Computed values

DFT-HSE06 run on CdZnTeSe in R3m, no. 160, (01-18)-oriented surface, terminated by ZnTe over CdSe, from the bulk band edges finished: surface ionisation energy = 5.8 eV